Calculated properties

We ran r2SCAN with spin–orbit coupling on p-type conduction in cubic ordered Mg0.25Cd0.75Te in P-43m, No. 215 and found that its Seebeck coefficient at 900 K and a carrier concentration of 1e+18 cm⁻³ is 648 μV K⁻¹, its Seebeck coefficient at 900 K and a carrier concentration of 1e+19 cm⁻³ is 450 μV K⁻¹, its Seebeck coefficient at 900 K and a carrier concentration of 1e+20 cm⁻³ is 258 μV K⁻¹ and its Seebeck coefficient at 900 K and a carrier concentration of 1e+21 cm⁻³ is 106 μV K⁻¹.
When p-type conduction in tetragonal MoGe2 is calculated with HSE06 with spin–orbit coupling, the Seebeck coefficient at 900 K and a carrier concentration of 1e+18 cm⁻³ is -15 μV K⁻¹, the Seebeck coefficient at 900 K and a carrier concentration of 1e+19 cm⁻³ is -15 μV K⁻¹, the Seebeck coefficient at 900 K and a carrier concentration of 1e+20 cm⁻³ is -10 μV K⁻¹ and the Seebeck coefficient at 900 K and a carrier concentration of 1e+21 cm⁻³ is 28 μV K⁻¹.
When mobile electrons in orthorhombic NH4BePO4 in Pna21, No. 33 is calculated with r2SCAN with spin–orbit coupling, the Seebeck coefficient at 900 K and a carrier concentration of 1e+18 cm⁻³ is -558 μV K⁻¹, the Seebeck coefficient at 900 K and a carrier concentration of 1e+19 cm⁻³ is -360 μV K⁻¹ and the Seebeck coefficient at 900 K and a carrier concentration of 1e+20 cm⁻³ is -175 μV K⁻¹.
We ran r2SCAN with spin–orbit coupling on mobile electrons in 6H hexagonal perovskite Ba3SrTa2O9 and found that its Seebeck coefficient at 900 K and a carrier concentration of 1e+18 cm⁻³ is -743 μV K⁻¹, its Seebeck coefficient at 900 K and a carrier concentration of 1e+19 cm⁻³ is -545 μV K⁻¹, its Seebeck coefficient at 900 K and a carrier concentration of 1e+20 cm⁻³ is -349 μV K⁻¹ and its Seebeck coefficient at 900 K and a carrier concentration of 1e+21 cm⁻³ is -167 μV K⁻¹.
We ran r2SCAN with spin–orbit coupling on holes in MgCdTe2 in I-42d and found that its Seebeck coefficient at 900 K and a carrier concentration of 1e+18 cm⁻³ is 668 μV K⁻¹, its Seebeck coefficient at 900 K and a carrier concentration of 1e+19 cm⁻³ is 470 μV K⁻¹, its Seebeck coefficient at 900 K and a carrier concentration of 1e+20 cm⁻³ is 277 μV K⁻¹ and its Seebeck coefficient at 900 K and a carrier concentration of 1e+21 cm⁻³ is 114 μV K⁻¹.
We ran r2SCAN with spin–orbit coupling on holes in MgHgS2 in P-4m2 and found that its Seebeck coefficient at 900 K and a carrier concentration of 1e+18 cm⁻³ is 765 μV K⁻¹, its Seebeck coefficient at 900 K and a carrier concentration of 1e+19 cm⁻³ is 567 μV K⁻¹, its Seebeck coefficient at 900 K and a carrier concentration of 1e+20 cm⁻³ is 371 μV K⁻¹ and its Seebeck coefficient at 900 K and a carrier concentration of 1e+21 cm⁻³ is 192 μV K⁻¹.
We ran r2SCAN with spin–orbit coupling on p-type conduction in orthorhombic BaP10 in Cmc21, No. 36 and found that its Seebeck coefficient at 900 K and a carrier concentration of 1e+18 cm⁻³ is 720 μV K⁻¹, its Seebeck coefficient at 900 K and a carrier concentration of 1e+19 cm⁻³ is 529 μV K⁻¹, its Seebeck coefficient at 900 K and a carrier concentration of 1e+20 cm⁻³ is 333 μV K⁻¹ and its Seebeck coefficient at 900 K and a carrier concentration of 1e+21 cm⁻³ is 153 μV K⁻¹.
When p-type conduction in monoclinic ThTe3 in P21/m, No. 11 is calculated with r2SCAN with spin–orbit coupling (remark: The undoped crystal's own electrons and holes change the coefficient by 10 μV/K or more up to 10¹⁹ per cm³ at 600 K and up to 10²⁰ at 900 K, and the second set's often at heavier doping and lower temperature too. Those values, of which some even have their sign reversed, hang on the gap, and on giving electrons and holes the same relaxation time. r2SCAN usually makes a gap too narrow), the Seebeck coefficient at 900 K and a carrier concentration of 1e+18 cm⁻³ is -315 μV K⁻¹, the Seebeck coefficient at 900 K and a carrier concentration of 1e+19 cm⁻³ is -208 μV K⁻¹, the Seebeck coefficient at 900 K and a carrier concentration of 1e+20 cm⁻³ is 262 μV K⁻¹ and the Seebeck coefficient at 900 K and a carrier concentration of 1e+21 cm⁻³ is 152 μV K⁻¹.